{"formula": "zinc-blende gallium(III) arsenide", "case": "As_Ga-V_Ga complex", "xc": "HSE06", "remark": "As_Ga–v_Ga(+1) can rearrange into a lower defect; As_Ga–v_Ga can rearrange into a lower defect", "(0/+) charge transition level above the VBM [eV]": 0.05, "donor ionization energy (0/+) [eV]": 1.30}
{"formula": "monoclinic BiTi4S8", "sg": "No. 5", "xc": "r2SCAN", "bulk elastic modulus [GPa]": 53}
{"formula": "Li10Ni7Co3O20", "sg": "C2/m", "xc": "r2SCAN+U", "net spin moment [Bohr magnetons per atom]": 0.0}
{"formula": "monoclinic BaSr7Mn3Ti5O24", "sg": "No. 8", "xc": "HSE06", "maximum absolute local magnetic moment on Mn (atomic-sphere integration) [μ_B]": 2.59}
{"formula": "monoclinic C7H4Cl2N4", "sg": "No. 14", "xc": "r2SCAN+rVV10", "heat of formation [eV/atom]": 0.1}
{"formula": "CaIrAl3", "sg": "I4mm", "xc": "r2SCAN", "volume [Å³/atom]": 19}
{"formula": "trigonal VPt2S6", "sg": "No. 164", "case": "at 2 GPa", "xc": "rev-vdW-DF2", "net spin moment [Bohr magnetons per atom]": 0.1}
{"formula": "HgZn(SeCN)4", "sg": "I-4", "xc": "r2SCAN", "highest phonon frequency ω_max [cm-1]": 2220, "mean phonon frequency [cm-1]": 421, "first-moment Debye temperature [K]": 808, "largest gap in the phonon spectrum [cm-1]": 1514, "vibrational zero-point energy [meV/atom]": 78.3, "heat capacity per unit mass at constant volume and 298 K [J/(g K)]": 0.397}